Task: estimate the GGA-PBEsol result for PNbS4 (#82).
Answer: volume of the unit cell 295.3 Å³, number of formula units Z 2 and volume per atom 24.61 Å³

Q: What does PET-OMAD-S (machine-learned potential) give for WV3Si2Ge2 (#6) (remark: doubtful: it relaxed to a cell whose proportions differ from the given one's by over 8%)?
A: The volume of the unit cell is 110.9 Å³, the number of atoms in the cell is 8 and the volume per atom is 13.86 Å³.

Task: estimate the r²SCAN result for NaTlCu12Al16Th2O48 (#202).
Answer: volume of the unit cell 2915 Å³, number of formula units Z 4 and volume per atom 9.110 Å³

Task: estimate the r²SCAN result for HfMn6Sn6 intermetallic (#191).
Answer: volume of the unit cell (Z = 1) 242.8 Å³

Q: What does r2SCAN+rVV10 give for Ca3NH (#156)?
A: The volume of the unit cell is 102.2 Å³ and the number of atoms in the cell is 5.

Task: estimate the HSE result for Li2HfZn3 (P4/mmm).
Answer: volume of the unit cell (Z = 1) 95.60 Å³ and volume per atom 15.93 Å³

Task: estimate the LDA result for ZrZn3 (P63/mmc).
Answer: volume of the unit cell 121.1 Å³ and number of formula units Z 2

Q: What does GGA-PBE give for B3N2P (#44)?
A: The volume of the unit cell (12 atoms) is 93.32 Å³.

Q: What does r²SCAN give for thallium lead iodide (TlPbI3) (#63)?
A: The volume of the unit cell (Z = 4) is 845.2 Å³ and the volume per atom is 42.26 Å³.

Q: What does PET-OMat-S (machine-learned potential) give for TiO2 (P3221)?
A: The volume of the unit cell (Z = 3) is 182.1 Å³ and the volume per atom is 20.23 Å³.

Q: What does r²SCAN give for barium zinc aluminum silicide (Ba6Zn5Al2Si7) (#156)?
A: The volume of the unit cell (20 atoms) is 525.4 Å³.

Q: What does r2SCAN+rVV10 give for Hg3As4O12 (#162)?
A: The volume of the unit cell is 258.0 Å³ and the number of atoms in the cell is 19.

Task: estimate the PET-OMat-S (machine-learned potential) result for strontium calcium oxide (Sr2CaO3) (#164).
Answer: volume of the unit cell 98.66 Å³ and number of atoms in the cell 6

Q: What does PET-MAD-S 1.6 (machine-learned potential) give for wurtzite magnesium telluride?
A: The volume of the unit cell is 135.3 Å³ and the number of formula units Z is 2.

Task: estimate the PBEsol+D3 result for SnCN2H5I2Br (Pm).
Answer: volume of the unit cell 219.8 Å³ and number of formula units Z 1

Task: estimate the GGA-PBEsol result for Th2SbTe (#166).
Answer: volume of the unit cell (hexagonal axes) 369.4 Å³ and number of formula units Z 3